Calculated properties

Calculations on electrons in 2H delafossite CuYO2 with PBEsol on HSE06 bands yield a transport effective mass along the a axis at room temperature of 0.73 m0 and a c-axis conductivity mass at room temperature of 0.94 m0.
With DFT-r2SCAN, we obtain for Sc4GeTe3 in I4/mmm an ε′(633 nm) of 6.4 and an optical dielectric constant (imaginary part, 633 nm) of 9.4.
With DFT-r2SCAN, we obtain for the (01-12) surface of Li3Ti3Ta5Co8Si8 in R3m (no spin) (remark: may be polar) a surface energy of 2.63 J/m2.
Calculations on a substitutional O dopant (O_C) in diamond (carbon) with DFT-HSE06 (remark: shallow levels aren't counted) yield a most positive stable net charge of 2 e and a most negative thermodynamically stable charge state of -2 e.
Calculations on Dy2HfS5 in Pnma with DFT-r2SCAN yield an occupation n_5d per Dy atom of 1.8, an occupation n_5d per Hf atom of 2.6, an occupation n_3p per S atom of 4.7 and an occupied S 3p band centre relative to the VBM of -2.60 eV.
With DFT-r2SCAN, we obtain for La4ZnIn2 in R-3m a calculated bandgap energy of 0.00 eV.
Calculations on Na2ZnInF8 in P2/m with DFT-HSE06 yield a calculated minimum direct band gap of 1.84 eV.
Calculations on hexagonal In6FeCu5O13 in P-6m2 with r2SCAN+U yield a net magnetic moment μ of 0.00 μB per atom.
With a learned potential, we obtain for silicon lanthanum oxide glass (La/(Si+La) = 0.27) a specific mass of 3.371 g cm⁻³, an atomic number density of 66.158 atoms/nm³ and a mean coordination number (CN) of cations of 4.754.
Calculations on trigonal AgYS2 in P3m1 with DFT-r2SCAN yield an energy above the convex hull of 8 meV per atom, a cohesive energy per atom of 4.78 eV per atom and a volumetric mass density of 4.64 g cm⁻³.
With DFT-r2SCAN, we obtain for Ti2TaB6 in P6/mmm a magnitude of e²qQ/h at the Ta site of 855 MHz, a Ta NQR frequency ν_NQR (highest line) of 183 MHz, an electric field gradient V_zz at B of 0.18 ×10²¹ V/m², a (V_xx − V_yy)/V_zz at the B site of 0.73, a magnitude of e²qQ/h at the B site of 0.176 MHz and a B NQR frequency ν_NQR (highest line) of 0.095 MHz.
Calculations on rhombohedral SrBa2PoO6 in R-3 with DFT-r2SCAN yield an average Bader volume of Ba of 24.6 Å³, an average Bader volume of Sr of 15.6 Å³, an average Bader volume of Po of 11.5 Å³ and an average Bader volume of O of 15.4 Å³.
Calculations on orthorhombic Al6P5As in C222 with M11-L yield a harmonic mean of the directional hole effective masses of 0.418 m0.
Calculations on orthorhombic Pt3RhMn in Cmcm with DFT-r2SCAN yield a manganese 3d density of states at the Fermi energy per eV per manganese atom of 0.26, a rhodium 4d density of states at the Fermi energy per eV per rhodium atom of 1.38 and a platinum 5d density of states at the Fermi energy per eV per platinum atom of 0.78.
Calculations on triclinic BaPdI4O12 in P1 with revPBE (remark: it relaxed far from the starting structure) yield a lattice constant a of 6.348 Å, a b-axis lattice constant of 7.833 Å, a c lattice constant of 8.466 Å, an α of 106.01 °, a β angle of 95.60 ° and an angle between the a and b axes of 112.75 °.
With DFT-r2SCAN, we obtain for monoclinic AuNiBa5 in C2/c an electronic DOS at the Fermi energy of 0.58 per eV per atom.
Calculations on BaCaAu2Ag2 in P-3m1 with sX-LDA yield a density of states N(E) averaged over approximately E_F ± 0.2 eV of 0.278 states/eV per atom.
Calculations on tetragonal Al2NiCo in P4/mmm with DFT-r2SCAN yield an atomic volume of 11.7 A^3/atom.
Calculations on L12 Co3Ta with DFT-r2SCAN yield a T_MF of 371 K, a Θ_CW of 371 K and a magnon bandwidth of 419 meV.
Calculations on Ba5PbI4 in I4/m with r2SCAN+rVV10 yield a reflectivity (450 nm) of 20 %, a reflectivity (550 nm) of 22 %, a reflectivity (633 nm) of 27 % and a reflectivity (650 nm) of 28 %.
With PET-OMat-S (machine-learned potential), we obtain for orthorhombic TaTiGe2Si2 in F222 a bulk modulus K of 147 GPa.
With DFT-r2SCAN, we obtain for tetragonal Ga2Au2Y in P4/nmm a C11 of 144 GPa, a C12 of 78.8 GPa, a C13 of 104 GPa, a C33 of 142 GPa, a C44 of 35.5 GPa and a C66 of 26.4 GPa.
With DFT-r2SCAN, we obtain for HfC on 3C-SiC(001) an interface energy per unit area of 3.07 J/m2.
Calculations on β-cuprous iodide in P-3m1 with r2SCAN+rVV10 yield an average Bader volume of Cu of 14.4 Å³ and an average Bader volume of I of 38.0 Å³.
Calculations on KAgZrTeSe2 in P21/m with r2SCAN+rVV10 yield an occupation n_3p per K atom of 6.0, a centroid of the occupied K 3p PDOS (E_F = 0) of -14.65 eV, an occupation n_4d per Ag atom of 9.8, a centroid of the occupied Ag 4d PDOS (E_F = 0) of -4.97 eV, an occupation n_4d per Zr atom of 2.7 and an occupation n_5s per Te atom of 1.8.
With DFT-r2SCAN, we obtain for tetragonal SnRu5Zr4 in P4/mmm a Ru–Sn nearest-neighbor distance of 2.79 Å and a Zr–Ru nearest-neighbor distance of 2.80 Å.
With DFT-HSE06, we obtain for neutral Ga on the As site (Ga_As) (site 2 of 4) in monoclinic Ga3PAs2 in Pm (supercell of 24 atoms) a calculated maximum gap around the Fermi energy of 0.638 eV and a calculated HOMO-LUMO energy gap ΔE_HL of 0.000 eV.
With DFT-r2SCAN, we obtain for orthorhombic Ga5Ir6Ni in Immm a bare plasma frequency ω_pl of 3.47 eV, an rms band velocity at the Fermi level of 4.46 ×10⁵ m/s, an interconnect figure of merit ρλ of 26.0 ×10⁻¹⁶ Ω m², a minimum plasma energy ħω_p of 3.16 eV, an ω_p,max of 3.89 eV and a product of bulk resistivity and mean free path (ρ_0λ) along the optimal axis of 19.5 ×10⁻¹⁶ Ω m².
With DFT-r2SCAN, we obtain for a neutral O-site vacancy (V_O) in delafossite silver aluminum oxide in R-3m (O-rich conditions) a formation energy before relaxation of 5.81 eV and a ΔM_tot of 0.0 Bohr magnetons.
With r2SCAN+rVV10, we obtain for triclinic C15H12ClN3O in P-1 a bulk modulus K of 14 GPa.
Calculations on trigonal ZnMg2Sb2 in P3m1 with DFT-r2SCAN yield an atomic volume of 24.6 A^3/atom.
With DFT-r2SCAN, we obtain for monoclinic NpU2N6 in C2/m an electron effective mass for density of states calculations of 3.1 m0, an effective density of states at the conduction band edge at room temperature of 1.4e+20 cm^-3, an E(next same-spin CB) − E(lowest CB) of 0.11 eV, a separation between E_c↑ and E_c↓ of 0.37 eV, a hole effective mass m_p* of 2.2 m0 and a hole density-of-states effective mass of 2.0 m0.